Simulation summary

Calculations on Ag with DFT-PBEsol yield a unit cell volume (4 atoms) of 66.60 Å³. Calculations on tetragonal LiBiSn2O6 [P4/mmm] with MACE-MPA-0 (machine-learned potential) yield a unit cell volume of 134.0 Å³ and a number of formula units Z of 1. Calculations on B11 TiAg with DFT-PBE yield a unit cell volume (Z = 2) of 69.96 Å³ and a volume per atom of 17.49 Å³. With DFT (r2SCAN), we obtain for tetragonal Ti3CoRh2 [P4/mmm] a unit cell volume (Z = 1) of 85.74 Å³ and a volume per atom of 14.29 Å³. With SCAN+rVV10, we obtain for tetragonal Mo2VSi2 [P4/mbm] a unit cell volume of 137.2 Å³, a number of atoms in the cell of 10 and a volume per atom of 13.72 Å³. Calculations on tetragonal HfCoBC [P4/nmm] with DFT (r2SCAN) yield a unit cell volume of 82.48 Å³ and a number of formula units Z of 2. Calculations on ZrCuSiAs-type LaZnAsO [P4/nmm] with DFT (r2SCAN) yield a unit cell volume of 152.2 Å³, a number of atoms in the cell of 8 and a volume per atom of 19.03 Å³. Calculations on orthorhombic ZrSnS4 [Imma] with PET-MAD-S 1.6+D3(BJ) (machine-learned potential) yield a unit cell volume of 560.5 Å³ and a number of formula units Z of 4. With DFT (r2SCAN), we obtain for MgTl2Se4 [P-42m] a unit cell volume (Z = 1) of 208.2 Å³. With SevenNet-l3i5 (machine-learned potential), we obtain for AgC2N3 [Pnma] (remark: doubtful: it relaxed to a cell whose proportions differ from the given one's by over 8%) a unit cell volume (24 atoms) of 435.2 Å³ and a volume per atom of 18.13 Å³. With DFT (r2SCAN), we obtain for monoclinic LiTi4O8 [Cm] a unit cell volume of 294.8 Å³ and a number of formula units Z of 2. Calculations on cubic Cs2NaTlF6 [Fm-3m] with B3LYP yield a unit cell volume (40 atoms) of 768.5 Å³. Calculations on orthorhombic Ag3P2O7 [Imma] with DFT (r2SCAN) yield a unit cell volume (48 atoms) of 681.6 Å³. Calculations on monoclinic BaIn4Sb2 [C2/m] with DFT-PBEsol yield a unit cell volume of 417.7 Å³ and a number of formula units Z of 2. Calculations on tetragonal AgLiIn2Se4 [I-4] with PET-OMat-S (machine-learned potential) yield a unit cell volume (16 atoms) of 448.4 Å³ and a volume per atom of 28.03 Å³. Calculations on orthorhombic Ta2S5 [Pbam] with PET-MAD-S 1.6 (machine-learned potential) yield a unit cell volume (Z = 2) of 372.9 Å³. Calculations on monoclinic Ga3AlP3As [Cm] with PET-OMat-S (machine-learned potential) yield a unit cell volume of 344.6 Å³ and a number of formula units Z of 2. Calculations on monoclinic Ba2PtCu [P21/m] with BEEF-vdW yield a unit cell volume of 255.6 Å³ and a number of atoms in the cell of 8. With PET-MAD-S 1.6+D3(BJ) (machine-learned potential), we obtain for Cd4Te3Se [P63mc] a unit cell volume of 527.3 Å³ and a number of formula units Z of 2. Calculations on trigonal RuTi2O6 [P312] with DFT-PBEsol yield a unit cell volume of 91.81 Å³ and a number of atoms in the cell of 9. With DFT (r2SCAN), we obtain for tetragonal Ti4CuHg3 [I4/mmm] a unit cell volume (16 atoms) of 280.6 Å³. With DFT (r2SCAN), we obtain for tetragonal YNi2SiP [I4mm] a unit cell volume of 142.9 Å³, a number of formula units Z of 2 and a volume per atom of 14.29 Å³. With DFT (r2SCAN), we obtain for orthorhombic LiCaGa [Pnma] a unit cell volume of 264.1 Å³ and a number of formula units Z of 4. Calculations on monoclinic La2Lu2PSbBi2 [P2/m] with DFT (r2SCAN) yield a unit cell volume of 245.7 Å³ and a number of formula units Z of 1.